DFT results

[r²SCAN] olivine-type Ca2GeO4: hole Fröhlich polaron binding energy = 458 meV, binding energy E_b of the Frohlich electron polaron = 135 meV
[r²SCAN] Ti2AgAu (Pmma): V_zz(Ag) = -6.87 ×10²¹ V/m², quadrupole asymmetry parameter for silver = 0.37
[r²SCAN+U] BaLuCo4O7 (Pna21): Ba 5p electron count per atom (filled states) = 5.9, barium 5p band centre (filled states only, valence band top at zero) = -12.07 eV, Lu 5d electron count per atom (filled states) = 1.2, lutetium 5d band centre (filled states only, valence band top at zero) = -3.69 eV, Lu 4f electron count per atom (filled states) = 14, lutetium 4f band centre (filled states only, valence band top at zero) = -2.42 eV
[r²SCAN+rVV10] B1 MgTe: mean Bader atomic volume of magnesium = 6.8 Å³, mean Bader atomic volume of tellurium = 45.2 Å³
[GGA-PBEsol] CsGeSbI6 (P312): formation energy from the elements = -0.8 eV per atom
[HSE06] α-Al2O3 (R-3c), Al vacancy (remark: v_Al can rearrange into a lower defect; shallow levels aren't counted): lowest stable net charge = -3 e
[r²SCAN+rVV10 with HSE06 band edges] ordered InAs0.75P0.25 (Pmm2), Sn(In), site 1a at 0 0 0, in the growth that favours it most: E_f(q = +1, E_F = E_VBM) = -0.56 eV, E_f(q = 0, E_F = E_VBM) = 0.07 eV
[HSE06] Tl3PbPu2Te6 (C2/m): calculated band gap E_g = 0.0 eV